Simulation summary

According to r2SCAN + SOC, RbBe2CrF8 (space group R-3) has a MCA constant of -0.027 MJ/m³, a magnetocrystalline anisotropy energy of -0.027 meV per magnetic atom and a total spin magnetisation (μ₀M_spin) of 0.22 T. At the r2SCAN+rVV10 level, amorphous Ge31S40Te29 (remark: a learned potential made the glass) shows a density of 3.949 g/cm3, a Young's modulus of 18.467 GPa, a mean coordination number ⟨r⟩ of 2.627, a mean bond distance of 2.401 angstrom and a formation energy E_f of -0.139 eV atom⁻¹. At the r2SCAN+rVV10 level, C₆H₂₀CuN₁₀ (space group P-1) shows a Cu-site Vzz of -6.55 ×10²¹ V/m², an EFG asymmetry (Cu) of 0.17, a Cu quadrupolar coupling magnitude of 34.9 MHz and a highest NQR transition frequency for Cu of 17.5 MHz. At the HSE06, on the structure from r2SCAN+U level, Ti2V4O9 (space group P-3c1) shows an optical dielectric constant of 9.17. At the DFT-r2SCAN level, CaMg4Zn (space group Pmma) shows an ε2 at 0.5 eV excluding the intraband (Drude) term of 55, an ε2 at 0.75 eV excluding the intraband (Drude) term of 33, an ε2 at 1 eV excluding the intraband (Drude) term of 46, an ε2 at 1.25 eV excluding the intraband (Drude) term of 51, an ε2 at 1.5 eV excluding the intraband (Drude) term of 39 and an ε2 at 2 eV excluding the intraband (Drude) term of 16. According to r2SCAN, harmonic, GaNd₄Zn₃ (space group R-3m) has a r2SCAN rms vibrational amplitude of Zn per Cartesian direction at 298 K of 0.145 angstrom. At the DFT-HSE06 level, B₃Ba₃FO₉Zn₂ (space group Pnma) shows a net magnetization of 0.00 μB per atom. At the DFT-r2SCAN level, Cd₂F₈NaZn (space group Cmmm) shows a minimum zinc–fluorine bond distance d_min of 1.91 angstrom, a minimum sodium–fluorine bond distance d_min of 2.18 angstrom and a minimum cadmium–fluorine bond distance d_min of 2.19 angstrom. According to DFT-HSE06, Cl₄Cs₂I₂Mo (space group I4/mmm) has a largest sphere-integrated Mo moment magnitude of 1.38 Bohr magnetons. According to DFT-r2SCAN, zincblende Ge₀.₅Si₀.₅ (space group F-43m) has an electron–LO-phonon coupling constant αe of 0.000, an e⁻ polaron binding energy of 0.023 meV, a conduction-band polaron mass of 0.28 m0, a Fröhlich polaron coupling constant for holes of 0.000, a stabilisation energy of the hole polaron of 0.022 meV and a polaron effective mass mp* (holes) of 0.28 m0. According to DFT-PBEsol, Sr6Mg3ZnCu2 (space group Cmmm) has a bulk modulus of 26 GPa. At the DFT-r2SCAN level, Ni₉VZn₂ (space group P4/mmm) shows an elastic constant C11 of 286 GPa, an elastic constant C12 of 168 GPa, an elastic constant C13 of 171 GPa, an elastic constant C33 of 277 GPa, an elastic constant C44 of 139 GPa and an elastic constant C66 of 141 GPa.